La2Ir3Ge5 (Ibam, orthorhombic) was studied in r²SCAN, where its formation energy equals -0.84 eV atom⁻¹.